Simulation summary

crystal & symmetry & theory & remark & result \\
\hline
Y2Ru3Li & No. 166 & r²SCAN & - & volume of the conventional unit cell (hexagonal axes, Z = 3) 317.8 Å³ \\
CaGe2 & P-3m1 & PET-OMat-S (machine-learned potential) & - & unit-cell volume (3 atoms) 70.97 Å³ \\
Mg3Y3Zn2Al & No. 189 & AM05 & doubtful: it relaxed to a cell whose proportions differ from the given one's by over 8% & volume of the conventional unit cell (9 atoms) 200.6 Å³ \\
Ta4CN & C2/m & PBEsol & - & volume of the unit cell (Z = 2) 160.8 Å³; volume per atom 13.40 Å³ \\
Ti6GaC4 & No. 59 & r²SCAN & - & unit cell volume (Z = 4) 541.6 Å³ \\
YIn2AlN4 & Pmm2 & r²SCAN & - & unit cell volume (8 atoms) 117.1 Å³ \\
CrB-type niobium monoboride & - & LAK & - & unit cell volume 93.60 Å³; number of formula units Z 4 \\
tantalum dioxyfluoride & No. 123 & r²SCAN & - & volume of the conventional unit cell 60.40 Å³; number of atoms in the cell 4 \\
BaHOCl & No. 186 & MACE-MPA-0 (machine-learned potential) & - & unit-cell volume 185.6 Å³; number of formula units Z 2 \\
In2Sc3Al3N8 & Cm & PBE & - & cell volume 428.4 Å³; number of formula units Z 2 \\
Ta2NbCN2 & No. 40 & PBEsol & - & volume of the conventional unit cell 275.4 Å³; number of atoms in the cell 24 \\
Mg3ZnSe4 & No. 121 & r²SCAN+rVV10 & - & unit cell volume 401.9 Å³; number of formula units Z 2 \\
Ge2STe & No. 160 & MACE-MPA-0 (machine-learned potential) & - & cell volume (hexagonal axes) 296.4 Å³; number of atoms in the cell 12 \\
YCo3B2 & P6/mmm & RPBE & - & volume of the unit cell (Z = 1) 66.72 Å³ \\
InAu2Sb & No. 47 & LDA & - & unit cell volume (Z = 1) 87.86 Å³ \\
Tl2Hg3S4 & No. 15 & RPBE & it relaxed far from the starting structure & unit-cell volume 1423 Å³; number of formula units Z 4 \\
Ba2Li2CS & No. 187 & PET-MAD-S 1.6 (machine-learned potential) & - & cell volume V 131.0 Å³; number of formula units Z 1 \\
Heusler Pd2HfAl & Fm-3m & r²SCAN & - & unit cell volume (16 atoms) 260.5 Å³ \\
titanium orthosilicate & No. 47 & r²SCAN & - & volume of the unit cell (12 atoms) 110.2 Å³ \\
La2Rh2Li & No. 127 & r²SCAN & - & unit cell volume (10 atoms) 230.7 Å³ \\
ScGaN2 & No. 166 & PBE & - & unit-cell volume (hexagonal axes) 128.7 Å³; number of formula units Z 3; volume per atom 10.73 Å³ \\
CeCo4B & No. 191 & r²SCAN & - & unit-cell volume (12 atoms) 148.3 Å³ \\
La3Sb2Se & No. 164 & r²SCAN & - & cell volume (6 atoms) 197.9 Å³ \\
Fe5Ni2 & No. 139 & r²SCAN & - & volume of the unit cell 160.3 Å³; number of atoms in the cell 14 \\